First-principles data

## HfIrPdIn in F-43m, #216
r2SCAN meta-GGA results
shear modulus: 38.3 GPa
Young's modulus: 108 GPa
Poisson ratio: 0.40
density: 14.2 g/cm³
hydrostatic bulk modulus: 187 GPa
universal anisotropy index: 7.2